{"formula": "intermetallic RhPd2", "sg": "I4/mmm", "xc": "r2SCAN with spin–orbit coupling", "magnetic hardness parameter": 1.16, "bound on the energy product [kJ/m³]": 63, "spin magnetisation [T]": 0.56}
{"formula": "intermetallic Cr2Ni6Rh", "sg": "Fmmm", "xc": "r2SCAN with spin–orbit coupling", "magnetic hardness parameter": 0.83, "bound on the energy product [kJ/m³]": 26, "spin magnetisation [T]": 0.36}
{"formula": "intermetallic Ni2Pd3Pt2", "sg": "C2/m", "xc": "r2SCAN with spin–orbit coupling", "magnetic hardness parameter": 3.66, "bound on the energy product [kJ/m³]": 39, "spin magnetisation [T]": 0.44}